Compound; Symmetry; Method; Remark; Result
V2AgCu; P4mm; DFT (PBEsol); -; volume of the unit cell (4 atoms) 54.62 Å³
Mn2Ni3Pt2; C2/m; DFT (r2SCAN); -; "unit-cell volume (14 atoms) 180.6 Å³; volume per atom 12.90 Å³"
NH4At; Imm2; N12; -; "unit cell volume 217.3 Å³; number of formula units Z 2"
Ba4AsSe2I; P2/m; PET-OMat-S+D3(BJ) (machine-learned potential); -; "conventional cell volume 305.0 Å³; number of atoms in the cell 8"
ErFe6In6; Immm; DFT (PBE); -; unit cell volume (Z = 2) 452.1 Å³
BaAgCrTeO6; R3; DFT (r2SCAN); -; "conventional cell volume (hexagonal axes) 367.8 Å³; number of formula units Z 3"
TaGeSi; P3212; DFT (PBE); -; "unit cell volume 139.9 Å³; number of formula units Z 3; volume per atom 15.54 Å³"
CaBiO3; R3; r2SCANh; -; volume of the conventional unit cell (hexagonal axes, Z = 6) 444.3 Å³
HfTaFe2; Fm-3m; DFT (r2SCAN); -; "volume of the unit cell 238.1 Å³; number of atoms in the cell 16; volume per atom 14.88 Å³"
MgZnO2; P3m1; vdW-DF-cx; -; unit cell volume (4 atoms) 48.49 Å³
face-centered cubic Ta; -; DFT (r2SCAN); -; unit cell volume (4 atoms) 74.65 Å³
PtRu3; Pmmm; PET-MAD-S 1.6 (machine-learned potential); -; "unit-cell volume 55.72 Å³; number of atoms in the cell 4"
K2NbClF6; Fmm2; r2SCAN+rVV10; -; "unit cell volume (40 atoms) 792.4 Å³; volume per atom 19.81 Å³"
Be4HfN4; P2/c; DFT (r2SCAN); -; "cell volume 154.1 Å³; number of formula units Z 2; volume per atom 8.560 Å³"
CsMnBr3; P63/mmc; DFT-LDA; not the ground state; unit cell volume (10 atoms) 295.9 Å³
Cr5VC4; P-3m1; DFT (PBEsol); -; "unit cell volume 94.50 Å³; number of atoms in the cell 10"
Nb3Ir4Al2Sb3; P-43m; r2SCAN+rVV10; -; "cell volume (12 atoms) 229.2 Å³; volume per atom 19.10 Å³"
Nb3VZn2C2; P3m1; DFT (PBEsol); -; conventional cell volume (Z = 1) 109.0 Å³
Sc2Ge3Br12; P-3; r2SCAN+rVV10; -; unit cell volume (Z = 1) 508.3 Å³
Tl4H4TeSe3; P1; HSE06+D3; -; "unit cell volume 325.9 Å³; number of formula units Z 1; volume per atom 27.16 Å³"
CoPdF4; Cmmm; DFT (PBE); -; unit cell volume (12 atoms) 158.1 Å³
LiErNiSn; F-43m; DFT (r2SCAN); -; unit cell volume (Z = 4) 271.1 Å³
TiNb2Ga; P42/mmc; BEEF-vdW; -; "volume of the unit cell (Z = 2) 136.7 Å³; volume per atom 17.09 Å³"
Y3NiLiCuAl3; P-62c; DFT (r2SCAN); -; "conventional cell volume 349.3 Å³; number of atoms in the cell 18; volume per atom 19.41 Å³"